r2SCAN gives cubic Li2RhAl (111) [F-43m, No. 216] (top layer Li, then Al) an electron work function of 2.73 eV.
r2SCAN predicts that monoclinic Ti2V3C4 [C2/m, No. 12] has a highest phonon energy ħω_max of 92 meV.
r2SCAN predicts that Heusler LaAu2In [Fm-3m, No. 225] has a mean atomic volume of 23.3 Å³/atom.
DD-RSH-CAM predicts that Cs on Pr's site in CsPrS2 [R-3m] (remark: 4f levels left out) has a trap level Et − Ev (0/-1) of 0.80 eV, a trap depth Ec − Et (0/-1) of 2.92 eV, a trap level Et − Ev (-1/-2) of 1.16 eV and a trap depth Ec − Et (-1/-2) of 2.56 eV.
r2SCAN+rVV10 predicts that trigonal RbLiPdCl6 [P312, No. 149] has a Rb 4p electron count per atom (filled states) of 6.0, a DOS-weighted average of E − E_VBM over occupied Rb 4p states of -8.63 eV, a Pd 4d electron count per atom (filled states) of 8.2, a DOS-weighted average of E − E_VBM over occupied Pd 4d states of -3.39 eV, a Cl 3p electron count per atom (filled states) of 5.4 and a DOS-weighted average of E − E_VBM over occupied Cl 3p states of -1.38 eV.
r2SCAN + spin-orbit coupling predicts that holes in hexagonal Na2O2 [P-62m, No. 189] has a Seebeck coefficient S at T = 900 K and doping concentration 1e+18 cm⁻³ of 855 μV/K, a Seebeck coefficient S at T = 900 K and doping concentration 1e+19 cm⁻³ of 657 μV/K, a Seebeck coefficient S at T = 900 K and doping concentration 1e+20 cm⁻³ of 459 μV/K and a Seebeck coefficient S at T = 900 K and doping concentration 1e+21 cm⁻³ of 264 μV/K.
HSE06 gives N incorporated on the O sublattice (NO) in monoclinic Ba8In8O19 [Cm, No. 8] (4b (0.22, 0.11, 0.26)) a trap level Et − Ev (0/-1) of 1.34 eV and a trap depth Ec − Et (0/-1) of 1.17 eV.
r2SCAN+rVV10 with HSE06 band edges gives ScOBr on HfS2 (remark: this method failed a lab check: barrier for holes) a valence band offset (HfS2 relative to ScOBr) of 1.21 eV.
r2SCAN+rVV10 gives orthorhombic Ba2MgP2 [Cmc2_1, No. 36] (evaluated at temperature T = 600 K) a 50% thermal conductivity accumulation frequency of 43 cm^-1 and a 90% thermal conductivity accumulation frequency of 166 cm^-1.
r2SCAN predicts that Sm3GaO6 [Cmc21] has a Fröhlich coupling constant α for electrons of 1.84, a polaron binding energy E_pol (electron) of 121 meV, an electron polaron mass of 0.67 m_e, a hole Fröhlich parameter αh of 4.53, a hole-polaron binding energy Eb of 309 meV and an average LO phonon energy of 64 meV.
r2SCAN + spin-orbit coupling gives orthorhombic Cr2CoIr5 [Amm2, No. 38] a MCA constant of 3.86 MJ/m³, an E_MCA of 0.86 meV per magnetic atom and a spin magnetization of 0.09 T.
r2SCAN + spin-orbit coupling gives monoclinic Cu2ZnIn2S5 [Cm, No. 8] (remark: The undoped crystal's own electrons and holes change the coefficient by 10 μV/K or more up to 10¹⁹ per cm³ at 600 K and up to 10²⁰ at 900 K, and the second set's often at heavier doping and lower temperature too. Those values, of which some even have their sign reversed, hang on the gap, and on giving electrons and holes the same relaxation time. r2SCAN usually makes a gap too narrow. HSE06 gives these bands a gap of 1.17 eV) a σ/τ in the direction of maximum conductivity at zero doping and T = 300 K of 0.0060 ×10¹⁸ per Ω m s, a σ/τ in the direction of maximum conductivity at zero doping and T = 600 K of 0.27 ×10¹⁸ per Ω m s, a σ/τ in the direction of maximum conductivity at zero doping and T = 900 K of 1.1 ×10¹⁸ per Ω m s, an undoped σ/τ along the second-best conducting axis at 300 K of 0.0046 ×10¹⁸ per Ω m s, an undoped σ/τ along the second-best conducting axis at 600 K of 0.21 ×10¹⁸ per Ω m s and an undoped σ/τ along the second-best conducting axis at 900 K of 0.89 ×10¹⁸ per Ω m s.
r2SCAN gives monoclinic Y4CI5 [C2/m, No. 12] a minimum ħω_p over polarizations of 0.46 eV, a ratio of the second-largest to the largest principal plasma energy of 0.43, a planar-surface αs of 73 %, a daylight transmittance at a film thickness of 10 nm of 66 %, a −ε′/ε″ (633 nm) of 0.00 and an optical reflectance for 633 nm light of 27 %.
r2SCAN with HSE06 band edges gives C incorporated on the Bi sublattice (CBi) in tetragonal Ti2Ni2AlBi [I-42d, No. 122] (at the allowed chemical potentials that minimize its formation energy) (remark: further charges may be stable) an energy of defect formation with the Fermi level at the gap centre of 5.67 eV.
r2SCAN+rVV10 gives rhombohedral KTaN2 [R-3m, No. 166] a total magnetic moment per atom of 0.00 μB per atom.
r2SCAN + spin-orbit coupling predicts that orthorhombic Fe3B [Cmcm, No. 63] has a spin magnetization of 2.13 T. When Fe3B (tetragonal, I-4) is measured, the saturation magnetisation is 1.61 T (298 K).